First-principles data

According to r2SCAN, Ac2Ni2In (space group Cmmm) has an energy above hull (E_hull) of 6 meV atom⁻¹, an atomization energy per atom of 4.12 eV atom⁻¹, an electronic density of states at the Fermi level N(E_F) of 0.66 per eV per atom, a band-structure Sommerfeld coefficient γ_band of 7.75 mJ/(mol K²), a ρ of 8.90 g/cc and a formation enthalpy with spin-orbit coupling of -0.379 eV atom⁻¹.

According to r2SCAN, Ba2Ca2Mg15 (space group R-3m) has an energy above hull (E_hull) of 35 meV atom⁻¹, an atomization energy per atom of 1.84 eV atom⁻¹, an electronic density of states at the Fermi level N(E_F) of 0.54 per eV per atom, a band-structure Sommerfeld coefficient γ_band of 24.1 mJ/(mol K²) and a ρ of 2.21 g/cc.

According to r2SCAN+rVV10, BiSbAs (space group C2/m) has an energy above hull (E_hull) of 37 meV atom⁻¹, an atomization energy per atom of 2.79 eV atom⁻¹, an electronic density of states at the Fermi level N(E_F) of 0.11 per eV per atom, a band-structure Sommerfeld coefficient γ_band of 0.78 mJ/(mol K²), a ρ of 7.59 g/cc and a formation enthalpy with spin-orbit coupling of 0.025 eV atom⁻¹.

According to r2SCAN, Fe2Pt9Cu (space group P4/mmm) has an energy above hull (E_hull) of 0.0 meV atom⁻¹, an atomization energy per atom of 5.61 eV atom⁻¹, an electronic density of states at the Fermi level N(E_F) of 0.76 per eV per atom, a band-structure Sommerfeld coefficient γ_band of 21.4 mJ/(mol K²), a ρ of 18.32 g/cc and a formation enthalpy with spin-orbit coupling of -0.230 eV atom⁻¹.

According to r2SCAN+rVV10, Au(SeH)Se (space group C2/m) has an energy above hull (E_hull) of 35 meV atom⁻¹, an atomization energy per atom of 2.90 eV atom⁻¹, an electronic density of states at the Fermi level N(E_F) of 0.04 per eV per atom, a band-structure Sommerfeld coefficient γ_band of 0.40 mJ/(mol K²), a ρ of 7.28 g/cc and a formation enthalpy with spin-orbit coupling of -0.020 eV atom⁻¹.

According to r2SCAN, HfTiCo2Ir2Al2 (space group P-4m2) has an energy above hull (E_hull) of 5 meV atom⁻¹, an atomization energy per atom of 6.12 eV atom⁻¹, an electronic density of states at the Fermi level N(E_F) of 0.28 per eV per atom, a band-structure Sommerfeld coefficient γ_band of 5.20 mJ/(mol K²), a ρ of 11.48 g/cc and a formation enthalpy with spin-orbit coupling of -0.875 eV atom⁻¹.

At the r2SCAN level, Pd3Pt2Zn (space group Cmmm) shows an energy above hull (E_hull) of 5 meV atom⁻¹, an atomization energy per atom of 4.45 eV atom⁻¹, an electronic density of states at the Fermi level N(E_F) of 0.87 per eV per atom, a band-structure Sommerfeld coefficient γ_band of 12.30 mJ/(mol K²), a ρ of 14.55 g/cc and a formation enthalpy with spin-orbit coupling of -0.257 eV atom⁻¹.

According to r2SCAN, Sc8CoIn3 (space group P63mc) has an energy above hull (E_hull) of 0.0 meV atom⁻¹, an atomization energy per atom of 4.10 eV atom⁻¹, an electronic density of states at the Fermi level N(E_F) of 0.21 per eV per atom, a band-structure Sommerfeld coefficient γ_band of 6.0 mJ/(mol K²) and a ρ of 4.79 g/cc.

According to r2SCAN, GdZrAu2Ga2 (space group P-6m2) has an energy above hull (E_hull) of 8 meV atom⁻¹, an atomization energy per atom of 4.47 eV atom⁻¹, an electronic density of states at the Fermi level N(E_F) of 0.42 per eV per atom, a band-structure Sommerfeld coefficient γ_band of 5.94 mJ/(mol K²), a ρ of 10.92 g/cc and a formation enthalpy with spin-orbit coupling of -0.794 eV atom⁻¹.

At the r2SCAN level, FeRhGa2 (space group P4/mmm) shows an energy above hull (E_hull) of 116 meV atom⁻¹, an atomization energy per atom of 4.29 eV atom⁻¹, an electronic density of states at the Fermi level N(E_F) of 0.18 per eV per atom, a band-structure Sommerfeld coefficient γ_band of 1.68 mJ/(mol K²) and a ρ of 9.37 g/cc.

According to r2SCAN, Sr2LaNi4Ga2 (space group C2/m) has an energy above hull (E_hull) of 68 meV atom⁻¹, an atomization energy per atom of 3.85 eV atom⁻¹, an electronic density of states at the Fermi level N(E_F) of 0.59 per eV per atom, a band-structure Sommerfeld coefficient γ_band of 12.51 mJ/(mol K²) and a ρ of 6.17 g/cc.

According to r2SCAN, Hf3NiPdAuAl3 (space group P-6) has an energy above hull (E_hull) of 24 meV atom⁻¹, an atomization energy per atom of 5.36 eV atom⁻¹, an electronic density of states at the Fermi level N(E_F) of 0.29 per eV per atom, a band-structure Sommerfeld coefficient γ_band of 6.21 mJ/(mol K²), a ρ of 10.62 g/cc and a formation enthalpy with spin-orbit coupling of -0.706 eV atom⁻¹.

According to r2SCAN, ZrNi5Al2 (space group I4/mmm) has an energy above hull (E_hull) of 27 meV atom⁻¹, an atomization energy per atom of 5.05 eV atom⁻¹, an electronic density of states at the Fermi level N(E_F) of 0.32 per eV per atom, a band-structure Sommerfeld coefficient γ_band of 6.00 mJ/(mol K²) and a ρ of 7.39 g/cc.

At the r2SCAN+rVV10 level, VS4I (space group P-1) shows an energy above hull (E_hull) of 20 meV atom⁻¹, an atomization energy per atom of 3.65 eV atom⁻¹, an electronic density of states at the Fermi level N(E_F) of 0.31 per eV per atom, a band-structure Sommerfeld coefficient γ_band of 4.44 mJ/(mol K²), a ρ of 3.39 g/cc and a formation enthalpy with spin-orbit coupling of -0.531 eV atom⁻¹.

According to r2SCAN, SrNiIn6 (space group P4/mmm) has an energy above hull (E_hull) of 25 meV atom⁻¹, an atomization energy per atom of 2.91 eV atom⁻¹, an electronic density of states at the Fermi level N(E_F) of 0.34 per eV per atom, a band-structure Sommerfeld coefficient γ_band of 6.32 mJ/(mol K²) and a ρ of 6.96 g/cc.

At the r2SCAN level, ScZr2GaC (space group P4/mmm) shows an energy above hull (E_hull) of 97 meV atom⁻¹, an atomization energy per atom of 5.86 eV atom⁻¹, an electronic density of states at the Fermi level N(E_F) of 0.43 per eV per atom, a band-structure Sommerfeld coefficient γ_band of 5.05 mJ/(mol K²) and a ρ of 5.71 g/cc.